Simulation summary

crystal & symmetry & theory & remark & result \\
\hline
Cr3Si-type Nb$_3$Al & - & optB86b-vdW & - & cell volume (8 atoms) 138.0 Å³; volume per atom 17.25 Å³ \\
In$_2$SbP & P$\bar{4}$m2, no. 115 & r²SCAN & - & cell volume (4 atoms) 120.9 Å³ \\
BaCa$_2$(AsO$_4$)$_2$ & R$\bar{3}$, no. 148 & HSE & - & cell volume (hexagonal axes, 39 atoms) 531.6 Å³ \\
In2Si2O7 & Pnma & r2SCANh & - & cell volume 509.1 Å³; number of formula units Z 4; volume per atom 11.57 Å³ \\
face-centered cubic Zn & - & GGA-PBE & - & cell volume (4 atoms) 60.97 Å³ \\
orthorhombic Li4Rb3KTe4 & Pmm2 & PBEsol+D4 & - & cell volume 360.9 Å³; number of formula units Z 1 \\
Sc$_6$YN$_7$ (scandium yttrium nitride) & R$\bar{3}$m, no. 166 & PET-OMAD-S+D3(BJ) (machine-learned potential) & - & cell volume (hexagonal axes) 474.1 Å³; number of atoms in the cell 42; volume per atom 11.29 Å³ \\
La$_2$PdSi$_6$ (lanthanum palladium silicide) & Amm2, no. 38 & PET-OMat-S (machine-learned potential) & - & cell volume 369.2 Å³; number of atoms in the cell 18 \\
Mn$_3$RuC (manganese ruthenium carbide) & P$\bar{4}$m2, no. 115 & r²SCAN & - & cell volume 59.50 Å³; number of atoms in the cell 5 \\
Rh-Co compound RhCo & R$\bar{3}$m, no. 166 & GGA-PBE & - & cell volume (hexagonal axes, 6 atoms) 77.06 Å³; volume per atom 12.84 Å³ \\
CdSb-type ZnAs & - & PET-MAD-S 1.6 (machine-learned potential) & - & cell volume 310.5 Å³; number of formula units Z 8 \\
PdSe (palladium selenide) & P6$_3$/mmc, no. 194 & BEEF-vdW & - & cell volume (Z = 2) 77.08 Å³ \\
TlInF$_6$ (thallium indium fluoride) & R$\bar{3}$, no. 148 & GGA-PBEsol & - & cell volume (hexagonal axes, 24 atoms) 367.0 Å³; volume per atom 15.29 Å³ \\
CoNiVSi$_3$ (cobalt nickel vanadium silicide) & I2$_1$2$_1$2$_1$, no. 24 & HSE & - & cell volume (24 atoms) 307.7 Å³; volume per atom 12.82 Å³ \\
CsRb$_2$As$_2$ (cesium rubidium arsenide) & C2/m, no. 12 & r2SCAN+rVV10 & - & cell volume 370.2 Å³; number of formula units Z 2 \\
MoW5Co2 & P-4m2 & HSE12s & doubtful & cell volume 120.7 Å³; number of formula units Z 1; volume per atom 15.09 Å³ \\
BiSeBr & P21/m & r2SCAN+D3(BJ) & - & cell volume 192.4 Å³; number of formula units Z 2 \\
CuS & Pbca & r2SCAN+rVV10 & - & cell volume (16 atoms) 241.6 Å³ \\
fcc Ir & - & r²SCAN & - & cell volume 56.97 Å³; number of atoms in the cell 4 \\
3R-WS$_2$ & - & rev-vdW-DF2 & - & cell volume (hexagonal axes) 161.8 Å³; number of atoms in the cell 9 \\
W2Re2S4TeSe3 & Pm & PBE+D3(BJ) & - & cell volume 227.5 Å³; number of formula units Z 1; volume per atom 18.96 Å³ \\
Ti-Ni-Zn compound TiNi$_2$Zn & P4/mmm, no. 123 & GGA-PBEsol & - & cell volume (Z = 1) 49.34 Å³; volume per atom 12.33 Å³ \\
Ba7Ca16GeBr48 & P31m & r2SCAN0 & - & cell volume (72 atoms) 2609 Å³ \\
Pt-Pd-In compound PtPdIn & C2/m, no. 12 & r²SCAN & - & cell volume 199.2 Å³; number of atoms in the cell 12 \\